DFT results

When KAsSe2 (Cc) is calculated with r2SCAN+rVV10, the B/G ratio is 1.59, the speed of sound (longitudinal) is 2.70 km/s, the vt is 1.58 km/s, the Debye-averaged speed of sound is 1.75 km/s, the T_Debye is 167 K and the glass limit of κ_lat is 0.34 W/(m·K).

We ran r2SCAN+rVV10 on KScSnBr6 (P-31c) and found that its magnitude of e²qQ/h at the Br site is 101 MHz and its maximum bromine nuclear quadrupole resonance (NQR) frequency is 51.4 MHz.

When Ba5Ta4O15 (P-3m1) is calculated with vdW-DF2, the calculated smallest valence-to-conduction band separation at the same k-point is 3.11 eV.

When the (30-1) face of ZrTa3N6 (P21/m) is calculated with RPBE, the ΔE_H (RPBE) is -0.17 eV.

When CsZn2HP2O8 (Cmce) is calculated with DFT (r2SCAN), the effective electron mass in the a direction is 0.49 m_e, the electron effective mass along the c axis is 0.50 m_e and the electron effective mass along the b axis is 0.60 m_e.

We ran DFT (r2SCAN) on Nd6NpO12 (R-3) and found that its bulk modulus K is 137 GPa.

We ran r2SCAN+rVV10 on NbW2Se2S4 (R3m) and found that its Nb-projected spin moment magnitude from a calculation with spin-orbit coupling is 0.00 μB.

When KIrO2 (P63/mmc) is calculated with hybrid DFT (HSE06), the calculated band gap is 3.4 eV.

When Y2NiGa2 (C2/m) is calculated with DFT (r2SCAN), the single-crystal elastic constant C44 is 44.9 GPa, the single-crystal elastic constant C55 is 47.3 GPa, the single-crystal elastic constant C66 is 38.4 GPa, the single-crystal elastic constant C15 is -11.8 GPa, the single-crystal elastic constant C25 is 14.5 GPa and the single-crystal elastic constant C35 is -4.1 GPa.

We ran hybrid DFT (HSE06) on Al3B4N4P3 (Imm2) and found that its calculated band gap is 0.0 eV.

When Re(0001)/1L WS2 is calculated with r2SCAN+rVV10, the unrelaxed work of adhesion is 1.46 J m⁻², the interface distance d is 2.39 Å, the WF of the contact is 5.07 eV and the vacuum level shift on adding the 2D layer is -0.658 eV.

When K2PbTe3O12 (R-3m) is calculated with DFT (r2SCAN), the principal EFG component Vzz at the Te site is -18.3 ×10²¹ V/m² and the asymmetry parameter of the electric field gradient at Te is 0.28.

We ran r2SCAN+rVV10 on the Mössbauer hyperfine parameters of 121Sb in Ca2AuSb (Fm-3m) and found that its δIS (Sb, rel. to InSb) is 0.75 mm/s and its quadrupole coupling eQV_zz at the Sb site is 0.00 mm/s.

When trigonal CaI2(0001) on top of rhombohedral Al4C3(0001) is calculated with r2SCAN+rVV10, the W_sep is 0.244 J m⁻², the minimum atom–atom distance between film and substrate is 3.66 Å and the interface dipole (ID) is -0.160 eV.

We ran r2SCAN+rVV10 with HSE06 band edges on Pnma NiGe(101) on P41212 TeO2(110) (remark: this method failed a lab check: a barrier's change between two metals on one substrate) and found that its ΦBn is 2.12 eV and its ΦBp is 2.01 eV.

When HfZn2Ga (P4/mmm) is calculated with DFT (r2SCAN), the shear modulus is 77.3 GPa, the Young's modulus E is 190 GPa, the Poisson's ratio is 0.23, the density ρ is 9.84 g/cc, the hydrostatic bulk modulus is 117 GPa and the universal anisotropy index A^U is 0.10.

When LiCoN (Pmn21) is calculated with SevenNet-0 (machine-learned potential), the bulk modulus K is 110 GPa.

When ScTa2(P2O7)3 (P21/c) is calculated with DFT (r2SCAN), the 2p-projected electron count per O site in the occupied bands is 4.7 and the oxygen 2p band centre (filled states only, Fermi level at zero) is -6.98 eV.

When CaIr2In2 (I4/mmm) (+3% uniaxial strain along [001]) is calculated with DFT-PBEsol, the density of states within about 0.2 eV of the Fermi energy is 0.465 states/eV per atom, the strain energy is 4.790 meV/atom and the tension-positive uniaxial stress is 2.466 GPa.

We ran hybrid DFT (HSE06) on EuAgSn3 (I4mm) and found that its E_form is -0.3 eV/atom.

When holes in As2Se3 (P-1) is calculated with HSE06 + SOC, the Seebeck coefficient at 300 K and a carrier concentration of 1e+18 cm⁻³ is 507 μV/K, the Seebeck coefficient at 300 K and a carrier concentration of 1e+19 cm⁻³ is 310 μV/K, the Seebeck coefficient at 300 K and a carrier concentration of 1e+20 cm⁻³ is 128 μV/K and the Seebeck coefficient at 300 K and a carrier concentration of 1e+21 cm⁻³ is 21 μV/K.

We ran DFT (r2SCAN) on Lu2MoO6 (C2/c) and found that its single-crystal elastic constant C11 is 226 GPa, its single-crystal elastic constant C12 is 83.5 GPa, its single-crystal elastic constant C13 is 101 GPa, its single-crystal elastic constant C22 is 227 GPa, its single-crystal elastic constant C23 is 83.7 GPa and its single-crystal elastic constant C33 is 265 GPa.

We ran DFT (r2SCAN) on the neutral V(Ca) defect in CaCu2O3 (Cmmm) (Ca-rich) and found that its formation energy before relaxation is 8.60 eV and its ΔM_net is 0.0 μB.

When FeWB4 (Immm) is calculated with PET-OMat-S (machine-learned potential), the bulk modulus K is 279 GPa.